Calculated properties

hexagonal tungsten disulfide (0001)/tetragonal Mg2NF(101)
functional: r²SCAN+rVV10
work of separation: 0.39 J/m²
shortest distance across: 2.89 Å
interface dipole: 0.54 eV

vanadium(110) on MnP-structured iridium monosilicide (011)
functional: r²SCAN+rVV10
remark: this method failed its lab check
work of separation: 4.73 J/m²
work of adhesion (at most twice the metal's surface energy): 4.73 J/m²
contact angle: 52 degrees

Pnma Ir2Si(010) on F-43m GaSb(110)
functional: r²SCAN+rVV10
remark: this method failed a lab check: work of separation
work of separation: 2.22 J/m²

I4/mcm W5Si3(100) on Pm-3m MgPd(100)
functional: r²SCAN+rVV10
work of separation: 3.30 J/m²
shortest distance across: 2.28 Å
contact potential: -0.146 eV

lithium(110) on TiSi-terminated Mn5Si3-structured pentatitanium trisilicide (10−11)
functional: r²SCAN+rVV10
work of separation: 2.03 J/m²
work of adhesion (at most twice the metal's surface energy): 1.10 J/m²
contact angle: 0 degrees
spacing: 1.23 Å

tetragonal zirconium germanate (001)/orthorhombic barium bromide (100)
functional: r²SCAN+rVV10
work of separation: 0.498 J/m²
shortest distance across: 2.74 Å
interface dipole: -0.232 eV

orthorhombic TaNi3(010)/tetragonal TaMoN(001)
functional: r²SCAN+rVV10
work of separation: 3.80 J/m²
shortest distance across: 1.97 Å
contact potential: 1.12 eV

Pm-3m TiRu(110) on Aea2 Si2CN4(100)
functional: r²SCAN+rVV10
remark: this method failed a lab check: work of separation
work of separation: 2.29 J/m²

cubic ScPt(110)/orthorhombic AuSn4(110)
functional: r²SCAN+rVV10
work of separation: 1.95 J/m²
shortest distance across: 2.69 Å
contact potential: -0.63 eV

chromium(110) on anti-rutile-structured dititanium nitride (101)
functional: r²SCAN+rVV10
work of separation: 3.21 J/m²
work of adhesion (at most twice the metal's surface energy): 3.21 J/m²
contact angle: 88.6 degrees
spacing: 1.96 Å

P-3m1 Sb2Te(0001) on F-43m InAs(111)A
functional: r²SCAN+rVV10
remark: this method failed a lab check: work of separation
work of separation: 0.500 J/m²

tetragonal NbRu(110)/tetragonal iron distannide (101)
functional: r²SCAN+rVV10
work of separation: 3.03 J/m²
shortest distance across: 2.61 Å
contact potential: 0.180 eV

hexagonal tantalum diboride (10-11)/tetragonal AlInAs2(100) [zincblende (110)]
functional: r²SCAN+rVV10
remark: this method failed a lab check: work of separation
work of separation: 1.34 J/m²

cubic LaPt2(111)/hexagonal barium nickelate (10-10)
functional: r²SCAN+rVV10
remark: this method failed a lab check: work of separation
work of separation: 3.53 J/m²

cubic cadmium oxide (100)/cubic germanium(111)
functional: r²SCAN+rVV10
work of separation: 1.61 J/m²
shortest distance across: 1.84 Å

rhombohedral gallium oxide (01-12)/4H silicon carbide (11-20)
functional: r²SCAN+rVV10
work of separation: 3.80 J/m²
shortest distance across: 1.67 Å
interface dipole: -0.742 eV

Pnma YCuS2(100) on P21/c TaON(111)
functional: r²SCAN+rVV10
work of separation: 1.24 J/m²
shortest distance across: 2.18 Å
interface dipole: 0.481 eV

cubic carbon(100)/tetragonal thallium tetrafluoroaluminate (001)
functional: r²SCAN+rVV10
work of separation: 0.29 J/m²
shortest distance across: 3.12 Å
interface dipole: 0.55 eV

gallium selenide (0001) [P63/mmc]/orthorhombic germanium selenide (100)
functional: r²SCAN+rVV10
work of separation: 0.285 J/m²
shortest distance across: 3.43 Å
interface dipole: -0.125 eV

cubic gold(100)/orthorhombic thallium(III) fluoride (010)
functional: r²SCAN+rVV10
remark: this method failed a lab check: work of separation
work of separation: 0.860 J/m²

cubic barium telluride (100)/rhombohedral uranyl fluoride (0001)
functional: r²SCAN+rVV10
work of separation: 0.39 J/m²
shortest distance across: 2.78 Å
interface dipole: -2.10 eV

tetragonal indium(110)/rhombohedral KPrTe2(0001), fit 3
functional: r²SCAN+rVV10
remark: this method failed a lab check: work of separation
work of separation: 0.437 J/m²

cubic praseodymium(III) oxide (110)/orthorhombic gadolinium scandate (001), fit 2
functional: r²SCAN+rVV10
work of separation: 1.92 J/m²
shortest distance across: 2.11 Å
interface dipole: -1.23 eV

AgMg(110) on LaScO3(100) (orthorhombic perovskite structure)
functional: r²SCAN+rVV10
remark: this method failed a lab check: a work of adhesion's change between two substrates
work of separation: 1.18 J/m²
work of adhesion (at most twice the metal's surface energy): 1.18 J/m²
contact angle: 85.2 degrees